[r²SCAN+U] Cr2O5V (Cm) (remark: the magnetic order is undecided): magnetic moment = 1.00 μB/formula unit
[r2SCAN] F5RbTi (C2/m): magnetic moment = 0.00 μB/formula unit
[r²SCAN+SOC] Br2Cl4Cs2Mo (I4/mmm) (remark: other calculations of this phase find no net moment): magnetic moment = 2.00 μB/formula unit
[r2SCAN] Al4Co3Mn (P4/mmm) (remark: doubtful): magnetic moment = 1.83 μB/formula unit
[r²SCAN+rVV10] CoMn2Ni (P4/mmm): magnetic moment = 9.05 μB/formula unit
[r2SCAN] Al5FeNbV (I4mm) (remark: the magnetic order is undecided): magnetic moment = 3.06 μB/formula unit
[r2SCAN] Co4Ir2Ni (Imm2) (remark: another spin order may be lower): magnetic moment = 10.10 μB/formula unit
[r²SCAN+U] RbFe2Cl6 (P-6m2): magnetic moment = 0.00 μB/formula unit